r2SCAN+rVV10 predicts that SnIn$_{2}$ZnAs$_{4}$ in I$\bar{4}$2m, tetragonal has a mean phonon frequency of 152 cm-1, a Debye temperature of the mean phonon frequency of 293 K, a widest phonon gap of 0 cm-1, a zero point energy of 28.4 meV/atom and an isochoric specific heat at 298 K of 0.265 J/(g K).